First-principles data

sulfamide (O₂N₂H₄S) by PBE → unit cell volume (72 atoms) 776.9 Å³